Calculated properties

When Tl6OSe2 (P-3m1) is calculated with r2SCAN meta-GGA, the theoretical band gap is 0.50 eV. When KMn₂HTe₂ (P4/mmm, tetragonal) is calculated with HSE06 hybrid DFT, the theoretical band gap is 0.69 eV. We ran HISS on Hf₂Zr₄MnSn₂ (Amm2, orthorhombic) and found that its theoretical band gap is 0.00 eV. When CdZnS₂ (P-4m2, tetragonal) is calculated with DD-RSH-CAM with spin-orbit coupling, the theoretical band gap is 3.11 eV.